First-principles data

PBEsol run on GaAlPSb (P3m1, No. 156) finished: volume of the unit cell = 98.05 Å³, number of formula units Z = 1
r2SCAN+U run on Li2TlFeF6 (R-3) finished: volume of the unit cell (hexagonal axes) = 803.4 Å³, number of formula units Z = 6
PET-OMAD-S (machine-learned potential) run on BaSrPd₄Sn₄ (P1̄, No. 2) finished: volume of the unit cell = 238.9 Å³, number of atoms in the cell = 10
SevenNet-l3i5 (machine-learned potential) run on Cs2RbNa3As2 (R-3m) finished: volume of the unit cell (hexagonal axes) = 971.0 Å³, number of atoms in the cell = 24, volume per atom = 40.46 Å³
PBEsol run on CdZn₂O₃ (P31m, No. 157) finished: volume of the unit cell = 158.5 Å³, number of atoms in the cell = 12
r2SCAN run on Yb₇Pb₃H₂ (I4/mmm, No. 139) finished: volume of the unit cell (24 atoms) = 602.4 Å³, volume per atom = 25.10 Å³
r2SCAN run on Ti3FeIr4B2 (P4/mbm) finished: volume of the unit cell (20 atoms) = 250.6 Å³, volume per atom = 12.53 Å³
r2SCAN+rVV10 run on Sc₅Bi₄Se (I4/m, No. 87) finished: volume of the unit cell = 508.8 Å³, number of formula units Z = 2
r2SCAN run on RbCo2Al9 (P6/mmm) finished: volume of the unit cell = 212.8 Å³, number of atoms in the cell = 12, volume per atom = 17.73 Å³
r2SCAN run on Hf₃CuSi₃As₃ (P4/nmm, No. 129) finished: volume of the unit cell = 338.6 Å³, number of atoms in the cell = 20
r2SCAN run on Pb₃ZnSe₂Te₂ (R3̄m, No. 166) finished: volume of the unit cell (hexagonal axes, Z = 3) = 697.4 Å³
PBEsol run on CuTaO₃ (R3̄c, No. 167) finished: volume of the unit cell (hexagonal axes, Z = 6) = 328.6 Å³, volume per atom = 10.95 Å³
r2SCAN+rVV10 run on verneite (Na₂Ca₃Al₂F₁₄) finished: volume of the unit cell = 1045 Å³, number of atoms in the cell = 84
PBEsol run on ZrCuSn (P6̄m2, No. 187) finished: volume of the unit cell (Z = 2) = 110.1 Å³
r2SCAN run on Ta₂Cr₃C₂N₃ (P3m1, No. 156) finished: volume of the unit cell (Z = 1) = 93.77 Å³
PBEsol run on hexagonal lanthanum oxysulphide finished: volume of the unit cell (Z = 1) = 96.25 Å³
MACE-MPA-0 (machine-learned potential) run on Zr₃Ga₂ (P4/mbm, No. 127) finished: volume of the unit cell = 201.8 Å³, number of formula units Z = 2
MACE-MPA-0 (machine-learned potential) run on SrLiP (P63/mmc) finished: volume of the unit cell (Z = 2) = 134.3 Å³, volume per atom = 22.38 Å³
PBEsol run on LaCdPS (R3̄m, No. 166) finished: volume of the unit cell (hexagonal axes) = 575.0 Å³, number of formula units Z = 6
PBEsol run on Sc₂O₂Se (I4/mmm, No. 139) finished: volume of the unit cell = 144.7 Å³, number of atoms in the cell = 10, volume per atom = 14.47 Å³
PBEsol run on inverse spinel cadmium indium oxide (Imma, No. 74) finished: volume of the unit cell (28 atoms) = 387.3 Å³
r2SCAN run on MgBi₄O₈ (P1̄, No. 2) finished: volume of the unit cell = 198.0 Å³, number of atoms in the cell = 13, volume per atom = 15.23 Å³
PBEsol run on PtB (P4/nmm) finished: volume of the unit cell = 45.41 Å³, number of formula units Z = 2, volume per atom = 11.35 Å³
r2SCAN run on BaYNaSe₃ (Cmcm, No. 63) finished: volume of the unit cell = 678.5 Å³, number of atoms in the cell = 24